{"compound": "tetragonal AmBa2CuO6", "space_group": "I4/mmm, #139", "method": "r2SCAN", "energy above hull [meV/atom]": 9, "cohesive energy [eV/atom]": 5.09, "density [g/cm³]": 7.79, "formation energy with spin-orbit coupling [eV/atom]": -2.439}
{"compound": "orthorhombic GeMg2N4Sn", "space_group": "Pmn2_1, #31", "method": "r2SCAN", "energy above hull [meV/atom]": 19, "cohesive energy [eV/atom]": 4.31, "density [g/cm³]": 4.82, "formation energy with spin-orbit coupling [eV/atom]": -0.597}
{"compound": "KPb2IO6", "space_group": "P21/c", "method": "r2SCAN", "energy above hull [meV/atom]": 0.0, "cohesive energy [eV/atom]": 3.54, "density [g/cm³]": 6.93, "formation energy with spin-orbit coupling [eV/atom]": -0.992}
{"compound": "Na3Sr3Bi2Sb", "space_group": "P-62m", "method": "r2SCAN+rVV10", "energy above hull [meV/atom]": 2, "cohesive energy [eV/atom]": 2.86, "density [g/cm³]": 4.94, "formation energy with spin-orbit coupling [eV/atom]": -0.940}
{"compound": "monoclinic CoCsI4K", "space_group": "P2_1/m, #11", "method": "r2SCAN+U+rVV10", "energy above hull [meV/atom]": 0.0, "density [g/cm³]": 4.15, "formation energy with spin-orbit coupling [eV/atom]": -1.129}
{"compound": "Ba3SrCa2W2O12", "space_group": "P1", "method": "r2SCAN", "energy above hull [meV/atom]": 8, "cohesive energy [eV/atom]": 6.17, "density [g/cm³]": 6.48, "formation energy with spin-orbit coupling [eV/atom]": -3.056}
{"compound": "rhombohedral Mn2O3", "space_group": "R-3, #148", "measured": "Mn2O3 (bixbyite, Tl2O3 type, Ia-3): density = 5.032 g/cm³ (298 K, X-ray density)", "method": "r2SCAN+U", "energy above hull [meV/atom]": 29, "density [g/cm³]": 5.11}
{"compound": "triclinic Ba4FeO12Pu3", "space_group": "P-1, #2", "method": "r2SCAN+U", "energy above hull [meV/atom]": 46, "density [g/cm³]": 7.96, "formation energy with spin-orbit coupling [eV/atom]": -3.163}